1. GeIrNb (P-42m): DFT (r2SCAN) enthalpy of formation -0.46 eV per atom
2. AsBi2Ca6P (P2_1/c), substitutional carbon impurity at the bismuth site: r2SCAN+rVV10 with HSE06 band edges zero-phonon line (ZPL) for hole capture at q = -1 0.78 eV, E_rel (h⁺ capture at q = -1) 0.38 eV, mean phonon energy Eph for capture of a hole by the -1 charge state 26 meV, lower bound to the Huang-Rhys S factor for hole capture at a centre in charge state -1 14.8, classical NMP hole-capture barrier (initial charge state -1) 0.10 eV, emission maximum assuming radiative hole capture by a center of charge -1 0.39 eV
3. Nb2MnNi3 (P63/mmc): DFT (r2SCAN) rigidity modulus 104 GPa, elastic modulus 265 GPa, Poisson's ratio 0.27, D_calc 8.72 g/cm3, incompressibility K 196 GPa, universal anisotropy index (5G_V/GR + KV/KR − 6) 0.06
4. Mg2PdO4 (Cmmm): DFT (r2SCAN) single-axis rms displacement u_rms (Mg, 298 K) 0.075 Å, single-axis rms displacement u_rms (Pd, 298 K) 0.053 Å, single-axis rms displacement u_rms (O, 298 K) 0.070 Å
5. Pd3Se2Sn2 (R-3m): DFT (r2SCAN) Fermi-level density of states g(EF) in the presence of SOC 0.52 per eV per atom
6. Mg3N2 (R-3c), at 4 GPa: DFT (PBEsol) (remark: without LO-TO splitting) maximum zone-center phonon frequency (no LO-TO splitting) 580 cm^-1
7. suzukiite (BaO7Si2V): r2SCAN+U bulk modulus B0 101 GPa
8. GaN2PTi4 (P-6m2): DFT (r2SCAN) mean net atomic charge of Ti from Bader analysis 1.54 e, mean net atomic charge of Ga from Bader analysis -1.01 e, mean net atomic charge of P from Bader analysis -1.37 e, mean net atomic charge of N from Bader analysis -1.89 e
9. AuLaPtSn2 (P2_1/m): DFT (r2SCAN) interband ε2 at 3 eV 12, interband ε2 at 5 eV 7.0
10. Cs2MnO7P2 (Pnma): r2SCAN+U 2p-projected electron count per O site in the occupied bands 5.1, centroid of the occupied O 2p PDOS (E_VBM = 0) -3.65 eV
11. Pnma Tl2BeF4(001) on I4/mmm Sr2ZnN2(001): r2SCAN+rVV10 with HSE06 band edges band offset VBM(Tl2BeF4) − VBM(Sr2ZnN2) -3.80 eV, band offset CBM(Tl2BeF4) − CBM(Sr2ZnN2) -0.36 eV
12. GdLi4O6Sb (C2): DFT (r2SCAN) conduction-band effective mass 0.52 m₀